DFT results

Ni3Pt [P63/mmc] by r2SCAN meta-GGA => unit cell volume 95.60 Å³, number of atoms in the cell 8, volume per atom 11.95 Å³
orthorhombic BNiTa [#63] by r²SCAN+rVV10 => unit cell volume 130.8 Å³, number of atoms in the cell 12
trigonal Hg2MgS2Se [#156] by PET-OMAD-S (machine-learned potential) => unit cell volume (Z = 1) 152.9 Å³
MoPdGeSi [Pmn21] by PET-OMat-S (machine-learned potential) (remark: doubtful: it relaxed to a cell whose proportions differ from the given one's by over 8%) => unit cell volume (Z = 2) 125.5 Å³, volume per atom 15.68 Å³
orthorhombic Si3Sn [#51] by GFN1-xTB (tight binding) => unit cell volume (8 atoms) 194.4 Å³, volume per atom 24.30 Å³
Cs2K3CuAs2 [P63/mmc] by r²SCAN+rVV10 => unit cell volume 576.3 Å³, number of atoms in the cell 16, volume per atom 36.02 Å³
cubic CsK2P [#225] by r²SCAN+rVV10 => unit cell volume (16 atoms) 520.2 Å³
Ag4Cl2IBr [Fmm2] by HSE06 hybrid DFT => unit cell volume (32 atoms) 977.9 Å³
tetragonal AsIn2P [#115] by r2SCAN meta-GGA => unit cell volume (4 atoms) 108.3 Å³
tetragonal As3KZn4 [#123] by r2SCAN meta-GGA => unit cell volume 174.3 Å³, number of atoms in the cell 8, volume per atom 21.79 Å³
monoclinic Cd3HgSTe3 [#6] by PET-OMAD-S (machine-learned potential) => unit cell volume (8 atoms) 254.3 Å³
tetragonal B4CrFeNb4 [#83] by DFT-LDA => unit cell volume 109.2 Å³, number of atoms in the cell 10, volume per atom 10.92 Å³